Simulation summary

Crystal	Space group	Method	Result
LaMg11In	C2/m	r2SCAN meta-GGA	principal component of the electric field gradient at the lanthanum site 3.79 ×10²¹ V/m²; η of the EFG at La 0.31; modulus of the lanthanum nuclear quadrupole coupling e²Qq/h 18.9 MHz; La NQR frequency ν_NQR (highest line) 4.01 MHz; principal component of the electric field gradient at the indium site -3.83 ×10²¹ V/m²; η of the EFG at In 0.82
C₅H₆NO₃P	#33	r²SCAN+rVV10	principal component of the electric field gradient at the phosphorus site -3.49 ×10²¹ V/m²; η of the EFG at P 0.95; principal component of the electric field gradient at the nitrogen site -2.99 ×10²¹ V/m²; η of the EFG at N 0.52; modulus of the nitrogen nuclear quadrupole coupling e²Qq/h 1.48 MHz; N NQR frequency ν_NQR (highest line) 1.30 MHz
AlY₂LaC	#123	r2SCAN meta-GGA	principal component of the electric field gradient at the aluminum site 0.66 ×10²¹ V/m²; η of the EFG at Al 0.00; modulus of the aluminum nuclear quadrupole coupling e²Qq/h 2.35 MHz; Al NQR frequency ν_NQR (highest line) 0.704 MHz; principal component of the electric field gradient at the carbon site -0.18 ×10²¹ V/m²; η of the EFG at C 0.00
Ba₂CmMoO₆	#2	r²SCAN+U	principal component of the electric field gradient at the barium site 4.19 ×10²¹ V/m²; η of the EFG at Ba 0.95; modulus of the barium nuclear quadrupole coupling e²Qq/h 23.9 MHz; Ba NQR frequency ν_NQR (highest line) 13.6 MHz; principal component of the electric field gradient at the molybdenum site 6.58 ×10²¹ V/m²; η of the EFG at Mo 0.16
Hf4AgIn5	P4/mmm	r2SCAN meta-GGA	principal component of the electric field gradient at the silver site 0.86 ×10²¹ V/m²; η of the EFG at Ag 0.00
PtZr₂P	#11	r2SCAN meta-GGA	principal component of the electric field gradient at the phosphorus site -2.36 ×10²¹ V/m²; η of the EFG at P 0.77
ScCuSrTeSe₂	#63	r²SCAN+rVV10	principal component of the electric field gradient at the tellurium site 5.63 ×10²¹ V/m²; η of the EFG at Te 0.89; principal component of the electric field gradient at the selenium site 7.07 ×10²¹ V/m²; η of the EFG at Se 0.57
Cu2CdSiSe3S	Cm	r2SCAN meta-GGA	principal component of the electric field gradient at the copper site -1.41 ×10²¹ V/m²; η of the EFG at Cu 0.35; modulus of the copper nuclear quadrupole coupling e²Qq/h 7.53 MHz; Cu NQR frequency ν_NQR (highest line) 3.84 MHz; principal component of the electric field gradient at the cadmium site 6.74 ×10²¹ V/m²; η of the EFG at Cd 0.11